DFT results

Ca₆In₅Sn (space group Cmmm, #65) by r²SCAN → computed band gap with spin-orbit coupling 0.00 eV